Simulation summary

| Compound | Symmetry | Case | Theory | Remark | Result |
|---|---|---|---|---|---|
| Y2Ni3AlGe4 | P-4m2 | - | r2SCAN meta-GGA | - | formation energy -0.7 eV per atom |
| LiCdBO3 | P-1 | conduction electrons | HSE06 with spin–orbit coupling | - | Seebeck coefficient at 600 K (doping 1e+18 per cm³) -490 μV/K; Seebeck coefficient at 600 K (doping 1e+19 per cm³) -295 μV/K; Seebeck coefficient at 600 K (doping 1e+20 per cm³) -122 μV/K |
| K2Ba(SO4)2 | R-3m | - | r2SCAN meta-GGA | - | field gradient Vzz (K) 0.65 ×10²¹ V/m²; field gradient's asymmetry (K) 0.00; quadrupole coupling size (K) 0.943 MHz; highest NQR line (K) 0.471 MHz; field gradient Vzz (Ba) -13.8 ×10²¹ V/m²; field gradient's asymmetry (Ba) 0.00 |
| beta-Si3N4 | P63/m | sodium in an interstitial position (Na_i), in the growth that favours it most | r²SCAN with HSE06 band edges | further charges may be stable | formation energy with Fermi level in mid gap 0.76 eV |
| monoclinic Ni3Sn4(001)/tetragonal InGaSb2(001) [zincblende (100)] stack | - | - | r²SCAN+rVV10 with HSE06 band edges | this method failed a lab check: a barrier's change between two metals on one substrate | electron barrier 0.13 eV; hole barrier -0.02 eV |
| (CO2)2(SO3) | P21 | (103) slab | r²SCAN+rVV10 | - | surface energy 0.1 J/m² |
| orthorhombic SiSe2(010)/cubic BaSnO3(110) junction, fit 3 | - | - | r²SCAN+rVV10 | - | work of separation 0.305 J/m²; shortest distance across 2.81 Å; interface dipole -0.0466 eV |
| Ti2O2N | P-3m1 | - | r2SCAN meta-GGA | the magnetic order is undecided | net magnetic moment 0.1 μB per atom |
| InAsO4 | Cmmm | - | HSE06 hybrid DFT | - | computed band gap 2.1 eV |
| Cs2LiAsI6 | Fm-3m | - | r²SCAN with spin–orbit coupling | - | valence spin splitting 0.00 meV; valence spin splitting coefficient α 0.00 eV Å; conduction spin splitting 0.00 meV; conduction spin splitting coefficient α 0.00 eV Å |
| C4H12F4O2Se2Sn2 | P-1 | - | rVV10 | without LO-TO splitting | highest zone-center phonon frequency 3082 cm⁻¹ |
| AlNSCl3 | P21/c | - | r²SCAN+rVV10 | - | hole mass (at 15° from the normal to the ab plane) 5.2 m_e; hole mass (along b) 11 m_e; hole mass (at 15° from a) 14 m_e |
| FeCoB | Fmmm | - | r2SCAN meta-GGA | - | spin polarisation at Fermi level -59 % |
| NbIr6Al5 | Immm | - | r2SCAN meta-GGA | - | states at the Fermi level 0.24 per eV per atom |
| NiPtO4 | I41md | - | r²SCAN+U | - | computed band gap 0.0 eV |
| CaAg(SeO4)2 | C2/m | - | r2SCAN meta-GGA | - | formation energy -1.1 eV per atom |
| ZrIr | Cmcm | (131) surface | BEEF-vdW, on RPBE's structures | - | adsorption energy of O by BEEF-vdW -2.05 eV |
| K6EuI8 | Fm-3m | - | r²SCAN+rVV10 | - | mean Bader basin volume (K) 22.9 Å³; mean Bader basin volume (Eu) 22.5 Å³; mean Bader basin volume (I) 60.3 Å³ |
| Sb2S3 | P-1 | fluorine on the sulfur site (F_S), site 2i at 0.06 0.09 0.38, in the growth that favours it most | r²SCAN+rVV10 with HSE06 band edges | - | formation energy with Fermi level at valence band top (charge +1) -0.47 eV; formation energy with Fermi level at valence band top (charge 0) 0.94 eV; formation energy with Fermi level at valence band top (charge -1) 2.54 eV |
| Cu2ZnSiSe2S2 | Fmm2 | - | r2SCAN meta-GGA | - | highest phonon frequency 483 cm-1; highest longitudinal phonon frequency at gamma 483 cm-1; mean phonon frequency 204 cm-1; Debye temperature of the mean phonon frequency 392 K; widest phonon gap 75 cm-1; zero point energy 38.0 meV/atom |
| Rb2KBi | P63/mmc | - | r²SCAN+rVV10 | - | electron density of states mass 0.11 m_e; effective density of conduction states at 300 K 9.7e+17 per cm³; distance to the next conduction band 1.99 eV; hole mass 3.0 m_e; hole density of states mass 8.9 m_e; effective density of valence states at 300 K 6.6e+20 per cm³ |
| La6Co2Pd | P-31m | - | r²SCAN+rVV10 | - | exfoliation energy 55.4 meV/Å²; exfoliation energy 264 meV/atom; exfoliation energy from a better stacking 61.6 meV/Å²; layer states at Fermi level 0.74 per eV per atom; layer work function 2.74 eV |
| PdAuZn5 | P4/mmm | - | r2SCAN meta-GGA | - | interband ε2 (0.5 eV) 87; interband ε2 (0.75 eV) 56; interband ε2 (1 eV) 31; interband ε2 (1.25 eV) 22; interband ε2 (1.5 eV) 13; interband ε2 (2 eV) 11 |
| HfRhSi | P-62m | - | GGA-PBEsol | - | computed band gap 0.0 eV |